Crystal & Symmetry & Method & Result \\
\hline
MgS$_4$Zn$_3$ & C2, monoclinic & r2SCAN & conventional cell volume 568.3 Å³; number of formula units Z 4 \\
Ge$_7$O$_{16}$Si & P1, triclinic & rigid-ion Morse (force field) & cell volume 331.2 Å³; number of formula units Z 1; volume per atom 13.80 Å³ \\
Ga$_2$S$_4$Y & R$\bar{3}$m, rhombohedral & r²SCAN+rVV10 & unit cell volume (hexagonal axes, 21 atoms) 474.8 Å³; volume per atom 22.61 Å³ \\
NW & P6$_3$mc, hexagonal & PBE & volume of the unit cell 47.11 Å³; number of atoms in the cell 4; volume per atom 11.78 Å³ \\
B$_2$CuO$_4$ & Pc, monoclinic & r²SCAN+U & volume of the unit cell (Z = 2) 115.5 Å³ \\
SrCaRu2Ge2 & P4mm & vdW-DF3-opt2 & unit cell volume 129.0 Å³; number of atoms in the cell 6 \\
AgNPb & P6$_3$mc, hexagonal & PBE & volume of the unit cell (6 atoms) 110.7 Å³; volume per atom 18.45 Å³ \\
Te$_4$Tl$_3$U & P2/c, monoclinic & r²SCAN+rVV10 & unit cell volume 574.4 Å³; number of atoms in the cell 16 \\
Al$_3$GaInP$_5$ & Imm2, orthorhombic & PET-MAD-S 1.6 (machine-learned potential) & unit cell volume 428.6 Å³; number of formula units Z 2 \\
In$_2$O$_2$Se$_2$Zn & C2, monoclinic & PBEsol & unit cell volume 296.0 Å³; number of formula units Z 2 \\
CsCl-type AlFe & - & SevenNet-l3i5 (machine-learned potential) & conventional cell volume 23.66 Å³; number of formula units Z 1; volume per atom 11.83 Å³ \\
Hg$_2$Pb$_2$SeTe$_3$ & R$\bar{3}$m, rhombohedral & r2SCAN & volume of the unit cell (hexagonal axes) 724.1 Å³; number of atoms in the cell 24; volume per atom 30.17 Å³ \\
InNi$_6$Sn$_5$ & R32, rhombohedral & PBEsol & unit cell volume (hexagonal axes) 604.7 Å³; number of atoms in the cell 36 \\
SrAlF5 & P212121 & r2SCAN & volume of the unit cell 342.4 Å³; number of atoms in the cell 28 \\
AsIn & P6$_3$/mmc, hexagonal & PBE+D3(BJ) & conventional cell volume 92.43 Å³; number of formula units Z 2 \\
CdMg$_3$Te$_6$Zn$_2$ & P31m, trigonal & MACE-MPA-0 (machine-learned potential) & volume of the conventional unit cell 400.5 Å³; number of atoms in the cell 12; volume per atom 33.38 Å³ \\